DFT results

Task: estimate the WC result for Ni2FeSe4 (C2/m, #12).
Answer: net spin moment 0.31 μB per atom